N12-SX run on Mg3NiO4 in Cmmm finished: net moment per formula unit = 0.00 μB
HSE06 run on PtSe in P42/mmc finished: net moment per formula unit = 0.00 μB
r²SCAN+rVV10 run on AcSbS3 in Pna21 finished: net moment per formula unit = 0.00 μB
r2SCAN run on Mn2W2O7 in C2/m finished: net moment per formula unit = 0.00 μB
r2SCAN run on Mg5Ga6 in Cmmm finished: net moment per formula unit = 0.00 μB
HSE06 run on barium sulphite (BaSO3) in P21/m finished: net moment per formula unit = 0.00 μB
r2SCAN run on Ba3ScIr2O9 in P63/mmc (remark: the magnetic order is undecided) finished: net moment per formula unit = 0.74 μB
r²SCAN+rVV10 run on Ti3S4F in P-3c1 (remark: the magnetic order is undecided) finished: net moment per formula unit = 0.00 μB
r2SCAN run on MnNi4 in I4/m finished: net moment per formula unit = 6.47 μB
r2SCAN run on SrEu4O5 in I4/m finished: net moment per formula unit = 27.97 μB
r²SCANh run on CuMnO2 in C2/m (remark: in its own antiferromagnetic order) finished: net moment per formula unit = 0.00 μB
r2SCAN run on NaNpO4 in Cmmm finished: net moment per formula unit = 0.00 μB